Computed values

## magnesium beryllium vanadium oxide MgBe2V2O8 (P-3c1), temperature: 600
Boltzmann equation in PET-MAD, on a structure that the potential relaxed and DFT didn't results
average lattice thermal conductivity at 600 K from the Boltzmann transport equation with a machine-learned potential: 4.85 W/(m·K)
largest principal value of the lattice thermal conductivity tensor at 600 K (machine learning interatomic potential, phonon BTE): 5.02 W/(m·K)
phonon thermal conductivity κ_ph in the direction where it is lowest, from the Boltzmann equation with an ML potential at 600 K: 4.52 W/(m·K)
MLIP-based Boltzmann-transport lattice thermal conductivity anisotropy (highest/lowest direction) at 600 K: 1.11
average isotopically pure lattice thermal conductivity at 600 K (BTE, machine-learning potential): 4.92 W/(m·K)
average phonon linewidth as a percentage of frequency at 600 K from a BTE calculation with a machine learning potential (MLP): 2.8 %